First-principles data

hybrid DFT (HSE06) predicts that a substitutional vanadium impurity at the Zr site in amorphous zirconium-silicon-oxygen (16.7 at.% Zr, 16.7 at.% Si and 66.7 at.% O) (mean over sites) (remark: this method missed its lab check; a learned potential made the glass; only 3 of 6 sites gave a value; often inside a band) has an unrelaxed charge transition level from E_VBM, -1 → -2 in the -1 geometry of 6.03 eV and a vertical trap depth below the conduction band edge for q = -1 → -2 of -0.40 eV.
hybrid DFT (HSE06) gives interstitial Ag in amorphous LaAlO3 (mean over sites) (remark: this method missed its lab check; a learned potential made the glass) an unrelaxed charge transition level from E_VBM, 0 → -1 in the 0 geometry of 4.97 eV, a vertical trap depth below the conduction band edge for q = 0 → -1 of 0.30 eV, an unrelaxed charge transition level from E_VBM, -1 → 0 in the -1 geometry of 2.45 eV and a vertical trap depth below the conduction band edge for q = -1 → 0 of 2.82 eV.